Calculated properties

LaAg2Zn4 in I4/mmm was studied in r2SCAN, where its conventional cell volume (14 atoms) equals 253.0 Å³ and its volume per atom equals 18.07 Å³. Cu2Sb in P4/nmm was studied in r2SCAN, where its unit cell volume equals 96.88 Å³, its number of formula units Z equals 2 and its volume per atom equals 16.15 Å³. Within r2SCAN+U, Mn2V3O8 in P63, hexagonal is found to have a conventional cell volume of 288.9 Å³ and a number of atoms in the cell of 26. Within EAM (force field), Ni3Cu5 in Cmmm, orthorhombic is found to have a conventional cell volume (16 atoms) of 183.7 Å³. Within r2SCAN+rVV10, In3SnBr5 in P21/m, monoclinic is found to have a unit cell volume (Z = 2) of 578.0 Å³ and a volume per atom of 32.11 Å³. CaC in Cmcm, orthorhombic was studied in r2SCAN, where its unit cell volume (24 atoms) equals 540.0 Å³ and its volume per atom equals 22.50 Å³. MoNb7N8 in P2/m was studied in PET-OMat-S (machine-learned potential), where its conventional cell volume (Z = 1) equals 175.7 Å³ and its volume per atom equals 10.98 Å³. Within HSE06, Sr2La2CoFeO8 in Amm2, orthorhombic is found to have a unit cell volume (28 atoms) of 363.4 Å³ and a volume per atom of 12.98 Å³. ZnSeO4 in Cmcm was studied in PET-OMat-S (machine-learned potential), where its volume of the conventional unit cell (Z = 4) equals 310.3 Å³. Within r2SCAN, Ag2CdPbO4 in P2/m, monoclinic is found to have a unit cell volume of 112.6 Å³ and a number of formula units Z of 1. Within LDA, Ca4PBr5 in C2/m, monoclinic is found to have a cell volume (Z = 2) of 566.1 Å³. Ba2SrIn2As4 in C2/m, monoclinic was studied in PBEsol, where its volume of the conventional unit cell equals 524.4 Å³, its number of formula units Z equals 2 and its volume per atom equals 29.13 Å³. Within PET-OMat-S (machine-learned potential), InAl2Sb3 in I-4m2, tetragonal is found to have a cell volume (12 atoms) of 386.3 Å³ and a volume per atom of 32.19 Å³. KMoOCl4 in P21/c, monoclinic was studied in r2SCAN+U+rVV10, where its cell volume equals 1350 Å³, its number of atoms in the cell equals 56 and its volume per atom equals 24.10 Å³. Within MS-PBEl, LaIr2Al2B in P4/mmm, tetragonal is found to have a cell volume (Z = 1) of 100.6 Å³ and a volume per atom of 16.77 Å³. Within rev-vdW-DF2, B1 SiC is found to have a cell volume V of 66.69 Å³ and a number of atoms in the cell of 8. Nb6CoPt in Pm-3, cubic was studied in PET-OMat-S (machine-learned potential), where its volume of the conventional unit cell equals 136.4 Å³ and its number of atoms in the cell equals 8. PdCuGa in I4mm was studied in PET-MAD-S 1.6 (machine-learned potential), where its volume of the conventional unit cell (6 atoms) equals 81.28 Å³ and its volume per atom equals 13.55 Å³. GaAlAs2 in R-3m, rhombohedral was studied in PBEsol, where its conventional cell volume (hexagonal axes, 12 atoms) equals 222.4 Å³. InBiSb in P63/mmc, hexagonal was studied in PBEsol, where its unit cell volume equals 170.5 Å³ and its number of atoms in the cell equals 6. La2InGe in Amm2, orthorhombic was studied in AM05, where its volume of the unit cell equals 230.4 Å³ and its number of formula units Z equals 2. TlAsTe2 in P-3m1 was studied in r2SCAN+rVV10, where its volume of the unit cell equals 122.0 Å³ and its number of formula units Z equals 1. Nb5Ge3B in P63/mcm, hexagonal was studied in r2SCAN, where its cell volume V equals 276.5 Å³, its number of atoms in the cell equals 18 and its volume per atom equals 15.36 Å³. BaFe2NbO6 in R3, rhombohedral was studied in MACE-MPA-0 (machine-learned potential), where its unit cell volume (hexagonal axes) equals 400.1 Å³, its number of atoms in the cell equals 30 and its volume per atom equals 13.34 Å³. Within PBEsol, Rh3Ni2 in R-3m is found to have a unit cell volume (hexagonal axes, Z = 3) of 186.5 Å³. Cd4SSeTe2 in P3m1 was studied in r2SCAN, where its conventional cell volume (8 atoms) equals 248.6 Å³ and its volume per atom equals 31.08 Å³. Within r2SCAN+rVV10, GeVSe3 in P-1, triclinic is found to have a unit cell volume of 226.3 Å³, a number of formula units Z of 2 and a volume per atom of 22.63 Å³. Within r2SCAN+D3(BJ), InGa5Te6 in Cm, monoclinic is found to have a unit-cell volume of 751.2 Å³ and a number of formula units Z of 2. Hg2Zn3S2Te3 in R3m, rhombohedral was studied in HSE06, where its unit cell volume (hexagonal axes) equals 829.6 Å³ and its number of formula units Z equals 3. Within PBEsol, Cr6FePd5 in Immm, orthorhombic (remark: doubtful) is found to have a unit cell volume of 317.3 Å³ and a number of formula units Z of 2. Within LDA, NaInSe2 in R3m, rhombohedral is found to have a unit cell volume (hexagonal axes) of 277.9 Å³ and a number of atoms in the cell of 12. Within HSEsol, NbVRuC in P-6m2 is found to have a unit cell volume (8 atoms) of 96.73 Å³.